Calculated properties

When Ir-193 Mossbauer data on IrCeGe (space group #62) is calculated with DFT (r2SCAN), the Ir Mössbauer shift δ (w.r.t. Ir metal) is 0.76 mm/s.
We ran DFT (r2SCAN) on Ir-193 Mossbauer data on IrNbTi<sub>4</sub> (space group #12) and found that its Ir Mössbauer shift δ (w.r.t. Ir metal) is 1.94 mm/s.
We ran DFT (r2SCAN) on Ir-193 Mossbauer data on CdIrCa<sub>2</sub>N (space group #123) and found that its Ir Mössbauer shift δ (w.r.t. Ir metal) is 1.12 mm/s.
When Ir-193 Mossbauer data on In<sub>3</sub>IrMg<sub>4</sub> (space group #123) is calculated with DFT (r2SCAN), the Ir Mössbauer shift δ (w.r.t. Ir metal) is -0.10 mm/s.